{"formula": "ordered KLiTe0.25S0.75", "sg": "I4mm", "xc": "PBEsol", "crystallographic density D_x [g/cm3]": 2.435, "average distance from each atom to its closest neighbor [Å]": 2.765, "a-axis lattice constant [Å]": 6.248, "c [Å]": 14.25, "Te–neighbour distance averaged over the 4 closest atoms [Å]": 2.763, "S–neighbour distance averaged over the 4 closest atoms [Å]": 2.531}